Simulation summary

[r2SCAN] Ba2Au2In (Cmmm): magnitude of e²qQ/h at the In site = 84.8 MHz, frequency of the uppermost In NQR line = 13.0 MHz
[r2SCAN] CaLi2Mg2Si2 (R-3m): magnitude of e²qQ/h at the Ca site = 0.987 MHz, frequency of the uppermost Ca NQR line = 0.211 MHz, Vzz(Mg) = -0.55 ×10²¹ V/m², asymmetry parameter of the electric field gradient at Mg = 0.00, magnitude of e²qQ/h at the Mg site = 2.63 MHz, frequency of the uppermost Mg NQR line = 0.788 MHz
[r²SCAN+rVV10] La6SbTe3S2 (C2/m): magnitude of e²qQ/h at the S site = 0.543 MHz, frequency of the uppermost S NQR line = 0.282 MHz
[r²SCAN+rVV10] SmDyNBrCl2 (C2/m): magnitude of e²qQ/h at the Br site = 24.6 MHz, frequency of the uppermost Br NQR line = 14.0 MHz
[r²SCAN+U] LaO4SrTi (Aem2): magnitude of e²qQ/h at the La site = 74.0 MHz, frequency of the uppermost La NQR line = 15.3 MHz, Vzz(Ti) = -7.87 ×10²¹ V/m², asymmetry parameter of the electric field gradient at Ti = 0.09, magnitude of e²qQ/h at the Ti site = 47.0 MHz, frequency of the uppermost Ti NQR line = 10.1 MHz
[r²SCAN+rVV10] As2CaCdK2 (P-4m2): magnitude of e²qQ/h at the As site = 131 MHz, frequency of the uppermost As NQR line = 71.1 MHz
[r2SCAN] N2ScTa (R3m): magnitude of e²qQ/h at the Ta site = 108 MHz, frequency of the uppermost Ta NQR line = 23.1 MHz
[r2SCAN] SScTi (P4/nmm): magnitude of e²qQ/h at the Ti site = 4.47 MHz, frequency of the uppermost Ti NQR line = 0.940 MHz, Vzz(S) = 0.48 ×10²¹ V/m², asymmetry parameter of the electric field gradient at S = 0.70, magnitude of e²qQ/h at the S site = 0.800 MHz, frequency of the uppermost S NQR line = 0.431 MHz